First-principles data

compound  symmetry  system  functional  remark  result
Ta2O5-Al2O3 glass (39 mol% Al2O3, balance Ta2O5)  -  -  r2SCAN with HSE06's shift  a learned potential made the glass  theoretical Tauc gap 4.892 eV; refractive index at 633 nm 1.960
VW3Mo8  Immm  -  r2SCAN  -  reflectance (450 nm) 58 %; reflectance (550 nm) 56 %; reflectance (633 nm) 59 %; reflectance (650 nm) 60 %
LuVF6  Fm-3m  -  AM05  -  net moment 0.25 μB per atom
Sn2Te5  C2/m  (010) facet, 4.3-Å-thick slab  r2SCAN  -  surface energy 0.25 J/m²